First-principles data

Formula, Symmetry, Method, Remark, Result
Hg4CoI10, I-4, r2SCAN+U, the magnetic order is undecided, net magnetic moment 3.0 μB per formula unit
BaIrO₅, P-1, r2SCAN+rVV10, -, magnetic moment 0.00 μB/formula unit
GdI₄, C2/m, r2SCAN+rVV10, -, net moment per formula unit 0.00 μB
PbGeS2, P21/m, r2SCAN+rVV10, -, magnetic moment per formula unit 0.00 μB
Nb₂AsP, P-6m2, DFT-PBEsol, -, total magnetic moment per formula unit 0.00 μB
YRu3B2, P6/mmm, DFT-r2SCAN, -, magnetic moment 0.00 μB per formula unit
MoRe₄C₃, P-6m2, DFT-r2SCAN, -, net magnetic moment 0.00 μB per formula unit
Cs₂RbNiO₃, Amm2, DFT-r2SCAN, -, net magnetic moment 0.00 μB per formula unit
CrBiO₃, Pm-3m, DFT-HSE06, not the ground state, total magnetic moment 3.0 μB/formula unit
NaBeP, Pnma, DFT-r2SCAN, -, total spin moment per formula unit 0.00 μB
Fr₂CsScCl₆, P2₁/c, r2SCAN+rVV10, -, magnetic moment 0.00 μB per formula unit
K2CrPu3O12, C2/m, DFT-r2SCAN, -, net moment 8.00 μB/formula unit
HfMn2Al5, I4/mmm, r2SCAN-L, -, net moment 0.00 μB/formula unit
CaPu2Cl8, C2/m, r2SCAN+rVV10, -, total spin moment per formula unit 0.00 μB
NiGaF₅, C2/c, r2SCAN+U, -, magnetic moment 0.00 μB per formula unit
MoCoGa, I4mm, vdW-DF2, -, magnetic moment per formula unit 0.30 μB